First-principles data

We ran r²SCAN on Sr<sub>3</sub>Cd<sub>2</sub>Sn<sub>3</sub> [Cmcm, no. 63] and found that its cell volume is 983.0 Å³ and its number of formula units Z is 4.
When Hg2Al2SeTe3 [C2] is calculated with SG4 (remark: doubtful: it relaxed to a cell whose proportions differ from the given one's by over 8%), the cell volume is 439.4 Å³ and the number of formula units Z is 2.
When KSnS<sub>2</sub> [R-3m, no. 166] is calculated with GGA-PBEsol, the cell volume (hexagonal axes) is 298.9 Å³, the number of formula units Z is 3 and the volume per atom is 24.91 Å³.
We ran PET-OMat-S (machine-learned potential) on Fe<sub>4</sub>ZnGa [C2/m, no. 12] and found that its cell volume (12 atoms) is 147.4 Å³.
When Ag<sub>6</sub>Zn [R-3m, no. 166] is calculated with r²SCAN, the cell volume (hexagonal axes) is 354.9 Å³ and the number of atoms in the cell is 21.
When ZrTl<sub>2</sub>Ga [I4/mmm, no. 139] is calculated with HSE, the cell volume (Z = 2) is 174.0 Å³ and the volume per atom is 21.74 Å³.
We ran r2SCAN+D3(BJ) on NaCl-type SrO and found that its cell volume is 136.6 Å³ and its number of formula units Z is 4.
We ran BLYP on InGaScAlO<sub>6</sub> [Cm, no. 8] and found that its cell volume is 252.7 Å³ and its number of atoms in the cell is 20.
We ran LDA on TiWCr<sub>2</sub> [Fm-3m, no. 225] and found that its cell volume (Z = 4) is 207.6 Å³.
We ran GGA-PBEsol on In3Al2P2Sb3 [R3m] and found that its cell volume (hexagonal axes) is 856.9 Å³ and its number of formula units Z is 3.
When Ir4Sb4SeS3 [R3] is calculated with GGA-PBEsol, the cell volume (hexagonal axes, 36 atoms) is 669.7 Å³.
We ran GGA-PBEsol on MgLu2In [Fm-3m] and found that its cell volume (Z = 4) is 381.3 Å³.
We ran GGA-PBEsol on ZnCd<sub>2</sub>Sn<sub>3</sub>O<sub>6</sub> [Cm, no. 8] and found that its cell volume (Z = 2) is 422.2 Å³.
When Sr<sub>2</sub>IrCd<sub>2</sub> [C2/m, no. 12] is calculated with GAM, the cell volume (20 atoms) is 611.1 Å³.
When La<sub>4</sub>YCu<sub>5</sub> [P4/mmm, no. 123] is calculated with r²SCAN, the cell volume is 234.8 Å³, the number of atoms in the cell is 10 and the volume per atom is 23.48 Å³.
We ran AM05 on Ti<sub>3</sub>Ta<sub>3</sub>C<sub>4</sub>Si<sub>2</sub> [P3m1, no. 156] and found that its cell volume is 146.4 Å³ and its number of atoms in the cell is 12.
We ran r²SCAN on Hf<sub>2</sub>NiP [P2<sub>1</sub>/m, no. 11] and found that its cell volume (Z = 2) is 128.7 Å³ and its volume per atom is 16.09 Å³.
We ran PET-OMat-S (machine-learned potential) on Y<sub>3</sub>PdMg<sub>2</sub> [P4/mmm, no. 123] and found that its cell volume is 151.8 Å³, its number of atoms in the cell is 6 and its volume per atom is 25.29 Å³.
When CrB-type YGe is calculated with GGA-PBEsol, the cell volume (8 atoms) is 176.2 Å³ and the volume per atom is 22.02 Å³.
We ran GGA-PBE on Sc<sub>3</sub>AlN<sub>4</sub> [Pm-3m, no. 221] and found that its cell volume (8 atoms) is 86.94 Å³ and its volume per atom is 10.87 Å³.
We ran HSE on InGa3AlP5 [Cm] and found that its cell volume is 428.0 Å³ and its number of formula units Z is 2.
We ran OFR2 on RuGa<sub>2</sub> [P4/mmm, no. 123] and found that its cell volume is 47.69 Å³, its number of atoms in the cell is 3 and its volume per atom is 15.90 Å³.
When Mg<sub>2</sub>MnBr<sub>6</sub> [P-31m, no. 162] is calculated with r2SCAN+rVV10, the cell volume (Z = 1) is 238.5 Å³ and the volume per atom is 26.50 Å³.
We ran PET-OMat-S (machine-learned potential) on TaW<sub>2</sub>CN<sub>2</sub> [Amm2, no. 38] and found that its cell volume (Z = 2) is 128.0 Å³.
When Zn<sub>2</sub>VN<sub>3</sub> [Cmc2<sub>1</sub>, no. 36] is calculated with r2SCAN+rVV10, the cell volume is 272.9 Å³ and the number of formula units Z is 4.
We ran r2SCAN+rVV10 on beta-Cu<sub>2</sub>V<sub>2</sub>O<sub>7</sub> [C2/c, no. 15] (remark: not the ground state) and found that its cell volume (Z = 4) is 575.0 Å³ and its volume per atom is 13.07 Å³.
When PtSTe [P3m1, no. 156] is calculated with PBE+D3(BJ), the cell volume is 60.09 Å³ and the number of formula units Z is 1.
When ScNiB [Pnma, no. 62] is calculated with r²SCAN, the cell volume is 144.0 Å³ and the number of atoms in the cell is 12.
We ran r2SCAN+rVV10 on KGdBr<sub>4</sub> [P2/m, no. 10] and found that its cell volume is 215.2 Å³ and its number of atoms in the cell is 6.
We ran PBE0 on monoclinic ScOF [P2<sub>1</sub>/c, no. 14] and found that its cell volume (12 atoms) is 137.4 Å³ and its volume per atom is 11.45 Å³.
When CaZnO<sub>2</sub> [P-4m2, no. 115] is calculated with LDA, the cell volume is 109.3 Å³ and the number of formula units Z is 2.
We ran GGA-PBEsol on AgTlS<sub>2</sub> [Amm2, no. 38] and found that its cell volume (32 atoms) is 801.0 Å³.